First-principles data

Fe2GaSc2 (#71); DFT (r2SCAN); g(EF): 0.64 per eV per atom
PdSnSr4 (#15); DFT (r2SCAN); g(EF): 0.55 per eV per atom
Ti7Pd (I4/mmm); DFT (r2SCAN); g(EF): 0.73 per eV per atom
AlVW2 (#131); DFT (r2SCAN); g(EF): 0.39 per eV per atom
Pd8SSi2 (#12); DFT (r2SCAN); g(EF): 0.35 per eV per atom
TiVSnC (P-3m1); DFT (r2SCAN); g(EF): 0.46 per eV per atom
CrPd3 (I4/mmm); DFT (r2SCAN); g(EF): 1.02 per eV per atom
Sc2AgIn3 (Pmm2); DFT (r2SCAN); g(EF): 0.56 per eV per atom
Au4Cu (#139); DFT (r2SCAN); g(EF): 0.27 per eV per atom
CuPTa2 (#11); DFT (r2SCAN); g(EF): 0.26 per eV per atom
Ca6AuIn2 (P42/mnm); DFT (r2SCAN); g(EF): 0.33 per eV per atom
Ba2PPd4Sb3 (#115); DFT (r2SCAN); g(EF): 0.54 per eV per atom
Cu7Zn3 (#12); DFT (r2SCAN); g(EF): 0.28 per eV per atom
Be2CuNi3 (#123); DFT (r2SCAN); g(EF): 0.32 per eV per atom
Sc3PdPt2 (P-3m1); DFT (r2SCAN); g(EF): 0.56 per eV per atom
BeGeZr (#194); DFT (r2SCAN); g(EF): 0.11 per eV per atom
L12-ordered NiPd3; DFT (r2SCAN); g(EF): 1.29 per eV per atom
As3MgRh4Y2 (#115); DFT (r2SCAN); g(EF): 0.38 per eV per atom
Ge2Ni3 (#63); DFT (r2SCAN); g(EF): 0.39 per eV per atom
IrLa2Zn2 (#12); DFT (r2SCAN); g(EF): 0.70 per eV per atom
AuCo8Zr3 (#156); DFT (r2SCAN); g(EF): 1.02 per eV per atom
LaCu2Sn2 (C2/m); DFT (r2SCAN); g(EF): 0.28 per eV per atom
S7Tb5 (#12); DFT (r2SCAN); g(EF): 0.11 per eV per atom
Cu9MgY2 (#166); DFT (r2SCAN); g(EF): 0.48 per eV per atom
C3Ti2Zn3Zr4 (#15); DFT (r2SCAN); g(EF): 0.54 per eV per atom
Ge2Ni4Sr (#140); DFT (r2SCAN); g(EF): 0.59 per eV per atom
AlIr2Mg2 (#127); DFT (r2SCAN); g(EF): 0.15 per eV per atom
Mg2Ni9P3 (#15); DFT (r2SCAN); g(EF): 0.54 per eV per atom
Ca2InPt3Si4 (#115); DFT (r2SCAN); g(EF): 0.35 per eV per atom
InS2Sc4 (#63); DFT (r2SCAN); g(EF): 0.65 per eV per atom
Mn2Te4Ti (#12); DFT (r2SCAN); g(EF): 0.35 per eV per atom
SrRhCuZn (R3m); DFT (r2SCAN); g(EF): 0.37 per eV per atom